{"formula": "Tl5SbS4Cl2", "sg": "Amm2", "xc": "r²SCAN+rVV10", "hole mass along the a-axis [m_0]": 0.35, "hole effective mass along [010] [m_0]": 0.76, "hole effective mass along c [m_0]": 0.97}
{"formula": "Sr5Ni2Bi", "sg": "I4/mcm", "xc": "r2SCAN", "atomic volume [A^3/atom]": 33.2}
{"formula": "CuSnAsS4", "sg": "Imma", "case": "valence-band holes", "xc": "HSE06 + SOC", "Seebeck coefficient S at room temperature and doping concentration 1e+18 cm⁻³ [μV K⁻¹]": 627, "Seebeck coefficient S at room temperature and doping concentration 1e+19 cm⁻³ [μV K⁻¹]": 429, "Seebeck coefficient S at room temperature and doping concentration 1e+20 cm⁻³ [μV K⁻¹]": 236, "Seebeck coefficient S at room temperature and doping concentration 1e+21 cm⁻³ [μV K⁻¹]": 62}
{"formula": "monolayer Sb2Te3 on Bi(0001)", "xc": "r²SCAN+rVV10 with HSE06 band edges", "remark": "this method failed a lab check: a barrier's change between two contacts, against spectra", "Schottky barrier height for electrons [eV]": -0.237, "Schottky barrier height for holes [eV]": 0.971}
{"formula": "LiVTe2", "sg": "P63/mmc", "case": "on the lattice of LiNbTe2", "xc": "PBEsol", "minimum optical phonon frequency ω_min at the Γ point (imaginary modes negative) [1/cm]": 32.54}
{"formula": "SrBiSe3", "sg": "C2/m", "xc": "r²SCAN+rVV10", "dE_g/dP [meV/GPa]": -54.9, "calculated bandgap volume deformation potential α_V [eV]": 1.73, "calculated direct-gap volume deformation potential a_V [eV]": 1.69, "bulk modulus −V(∂P/∂V) [GPa]": 31.4}
{"formula": "MgPd2Sn", "sg": "P4/mmm", "xc": "r2SCAN", "Pd 4d partial density of states at the Fermi level per eV per Pd atom": 0.18, "Sn 5s partial density of states at the Fermi level per eV per Sn atom": 0.083, "Sn 5p partial density of states at the Fermi level per eV per Sn atom": 0.43}
{"formula": "GaAlB2P4", "sg": "Pm", "case": "ε_biax = -2.4% in the (100) plane", "xc": "MACE-MPA-0 (machine-learned potential)", "total energy per atom referenced to zero strain [meV atom⁻¹]": 11.04, "⟨σ_∥⟩ (tension positive) [GPa]": -4.747}
{"formula": "HfCo4Ru", "sg": "F-43m", "xc": "r2SCAN", "reflection dip wavelength λ_dip [nm]": 530, "minimum reflectance of the dip [%]": 53}
{"formula": "La6WO12", "sg": "R-3", "xc": "r2SCAN", "non-SOC r2SCAN band gap [eV]": 3.59}
{"formula": "Ta2NiP", "sg": "Amm2", "xc": "r2SCAN", "remark": "metallic, and in good metals electrons carry most of the heat", "Pugh's ratio B/G": 2.16, "P-wave velocity V_P [km s⁻¹]": 5.51, "transverse speed of sound [km s⁻¹]": 2.95, "average speed of sound [km s⁻¹]": 3.29, "θ_D [K]": 404, "κ_min [W/(m K)]": 1.1}
{"formula": "lead formate", "sg": "P212121", "xc": "r2SCAN", "remark": "signs depend on the cell's orientation", "second-order nonlinear coefficient d14 [pm/V]": 0.14}
{"formula": "V3Ru(110)", "sg": "Fm-3m", "case": "film 8.4 angstroms in thickness", "xc": "r²SCAN+SOC", "vacuum work function [eV]": 4.73}
{"formula": "Sr2IBrF2", "sg": "P4mm", "xc": "r²SCAN+rVV10", "atomic volume [A^3/atom]": 23.8}
{"formula": "RuAsO4", "sg": "I41md", "xc": "r2SCAN", "Pugh's ratio B/G": 2.04, "P-wave velocity V_P [km s⁻¹]": 7.56, "transverse speed of sound [km s⁻¹]": 4.12, "average speed of sound [km s⁻¹]": 4.59, "θ_D [K]": 632, "κ_min [W/(m K)]": 1.9}
{"formula": "Ca2CuFeO3Se", "sg": "P4/nmm", "xc": "r2SCAN", "compression modulus [GPa]": 103}
{"formula": "Sr4MgSi2N6", "sg": "Fddd", "case": "electron carriers", "xc": "r²SCAN + SOC", "(S²σ/τ)_max at room temperature [×10¹⁰ W/(m K² s)]": 6.4, "(S²σ/τ)_max at T = 600 K [×10¹⁰ W/(m K² s)]": 14, "(S²σ/τ)_max at T = 900 K [×10¹⁰ W/(m K² s)]": 21}
{"formula": "YxLa1−xB4 (x = 0.5)", "sg": "P4/mbm", "case": "statistically disordered mixed crystal", "xc": "r2SCAN", "atomic volume [A^3/atom]": 10.7}
{"formula": "La4GeSi3", "sg": "Pmm2", "case": "-1.5% biaxial strain in the (001) plane", "xc": "r2SCAN", "atomic volume [A^3/atom]": 25.6}
{"formula": "TaNb2Mn", "sg": "P4/mmm", "xc": "r2SCAN", "plasma energy [eV]": 5.19, "rms Fermi velocity ⟨v_F²⟩^(1/2) [×10⁵ m/s]": 3.91, "figure of merit ρ_0λ [×10⁻¹⁶ Ω m²]": 8.02, "minimum unscreened plasma frequency [eV]": 3.59, "ω_p,max [eV]": 5.82, "ρ_0λ along the best axis [×10⁻¹⁶ Ω m²]": 6.44}
{"formula": "HfZn2", "sg": "P-62m", "xc": "r2SCAN", "imaginary part of the interband dielectric function at 0.5 eV": 36, "imaginary part of the interband dielectric function at 0.75 eV": 46, "imaginary part of the interband dielectric function at 1 eV": 46, "imaginary part of the interband dielectric function at 1.25 eV": 38, "imaginary part of the interband dielectric function at 1.5 eV": 31, "imaginary part of the interband dielectric function at 2 eV": 26}
{"formula": "ordered Ga0.5Al0.5Sb", "sg": "P2/m", "xc": "PBEsol", "remark": "without LO-TO splitting", "highest Γ-point phonon frequency [1/cm]": 371}
{"formula": "LiBa2AgO4", "sg": "P4/mmm", "xc": "r2SCAN", "mean Bader charge on lithium atoms [e]": 0.91, "mean Bader charge on silver atoms [e]": 0.98, "mean Bader charge on barium atoms [e]": 1.54, "mean Bader charge on oxygen atoms [e]": -1.24}
{"formula": "La2Be2O5", "sg": "C2/c", "case": "at 600 K", "xc": "r2SCAN", "cutoff frequency for 50% of the phonon heat transport [1/cm]": 138, "cutoff frequency for 90% of the phonon heat transport [1/cm]": 556}